According to r2SCAN+rVV10, SrCaCuAl (space group R3m) has a bulk modulus of 24 GPa. According to r2SCAN+rVV10, amorphous Al75Hf15Sr10 oxide (remark: a learned potential made the glass) has a harmonic cV at 500 K of 0.668 J g⁻¹ K⁻¹ and a harmonic cV at 600 K of 0.699 J g⁻¹ K⁻¹. At the r2SCAN level, LuCo3B2(10-10) surface (space group P6/mmm, hexagonal) (terminated by B over 2 Co and, on the other side, terminated by LuCo over B) shows a mean specific surface energy of 2.62 J/m2 and an average isotropic surface stress (positive = tensile) of 0.4 N/m. At the HSE06 level, ordered AgBiSe0.5S1.5 (space group Imm2, orthorhombic) shows a computed E_gap of 0.58 eV.